Within GW (G0W0 from HSE06), rhombohedral Bi<sub>2</sub>O<sub>4</sub>Sr in R-3m (uniaxial strain ε = +3% along [11-20]) is found to have a calculated minimum direct band gap of 3.955 eV.

Within r²SCAN+rVV10, orthorhombic Au<sub>2</sub>Rb<sub>2</sub>SeTe in Amm2 is found to have a ΔE(VB1–VB2) of 1.20 eV.

Substitutional germanium on the arsenic site (Ge<sub>As</sub>) in triclinic Ag<sub>2</sub>AlAsS<sub>4</sub> in P1 (1 in every 4 substituted) was studied in PBEsol+D3(BJ) (remark: doubtful: the moment doesn't fit the electron count, so bands are partly filled on this k-mesh), where its cell spin magnetic moment equals 0.885 μ_B and its largest local spin magnetic moment μ<sub>spin</sub> equals 0.150 μ_B.

Within r2SCAN, monoclinic C<sub>3</sub>Ta<sub>2</sub>Ti<sub>2</sub> in C2/m is found to have a mean Ti Bader volume of 8.7 Å3, a mean Ta Bader volume of 14.8 Å3 and a mean C Bader volume of 12.1 Å3.

Interstitial V in V2O5 in C2/m was studied in HSE06 (remark: further charges may be stable), where its (+5/+3) CTL above the VBM equals 1.42 eV, its (+5/+3) CTL below the CBM equals 1.71 eV, its (+3/+2) CTL above the VBM equals 1.99 eV, its (+3/+2) CTL below the CBM equals 1.15 eV, its (+2/+1) CTL above the VBM equals 2.68 eV and its (+2/+1) CTL below the CBM equals 0.46 eV.

orthorhombic NiRh<sub>2</sub>Sr<sub>2</sub> in Cmce was studied in r2SCAN, where its shear modulus equals 28.5 GPa, its tensile modulus equals 75.1 GPa, its transverse contraction ratio equals 0.32, its crystallographic density D<sub>x</sub> equals 6.68 g cm⁻³, its incompressibility K equals 66.5 GPa and its universal anisotropic index equals 0.39.

Within r²SCAN+rVV10, C20H30Br2Th in Fmm2 is found to have an n-type DOS effective mass of 18 m0, an electron effective density of states (Nc) at room temperature of 1.9e+21 cm^-3, an energy distance from the lowest conduction band to the next of 0.07 eV, a m<sub>h</sub>* of 5.5 m0, a density-of-states mass m<sub>d</sub>* for holes of 7.6 m0 and an effective density of states in the valence band at room temperature of 5.2e+20 cm^-3.

Within SevenNet-l3i5 (machine-learned potential), monoclinic AsMg<sub>2</sub>PSb<sub>2</sub>Si<sub>2</sub> in C2 is found to have a B<sub>0</sub> of 53 GPa.

Within r²SCAN + spin-orbit coupling, orthorhombic EuH<sub>4</sub>Mg in Cmc2<sub>1</sub> is found to have an orbital moment of Eu for a-axis magnetisation of -0.082 μ_B.

Within r²SCAN with HSE06 band edges, a nitrogen interstitial (N<sub>i</sub>) in rhombohedral Al<sub>3</sub>NO<sub>3</sub> in R-3m (optimal growth conditions for forming the defect) (remark: further charges may be stable) is found to have a charge-state +3 formation energy (E<sub>F</sub> at the VB maximum) of 2.10 eV, a charge-state +2 formation energy (E<sub>F</sub> at the VB maximum) of 2.48 eV, a charge-state +1 formation energy (E<sub>F</sub> at the VB maximum) of 3.61 eV, a charge-state 0 formation energy (E<sub>F</sub> at the VB maximum) of 6.13 eV, a charge-state -1 formation energy (E<sub>F</sub> at the VB maximum) of 9.46 eV and a charge-state -2 formation energy (E<sub>F</sub> at the VB maximum) of 13.56 eV.

Rh2VSn in I4/mmm was studied in r2SCAN, where its imaginary dielectric function ε<sub>2</sub> (interband only) at 3 eV equals 23 and its imaginary dielectric function ε<sub>2</sub> (interband only) at 5 eV equals 9.0.

Substitutional fluorine on the oxygen site (F<sub>O</sub>) in orthorhombic BeKO<sub>4</sub>P in Pna2<sub>1</sub> (position 4a, x/a = 0.01, y/b = 0.59, z/c = 0.01) was studied in r²SCAN with HSE06 band edges, where its E<sub>ZPL</sub> (hole capture, initial charge -1) equals 4.08 eV, its Franck–Condon shift for hole capture at charge -1 equals 1.68 eV, its average phonon energy for hole capture in charge state -1 equals 84 meV, its lower limit on the Huang–Rhys factor for hole capture by a center of charge -1 equals 19.9, its classical barrier for nonradiative hole capture in charge state -1 equals 0.86 eV and its luminescence peak if a centre of charge -1 captures a hole radiatively equals 2.40 eV.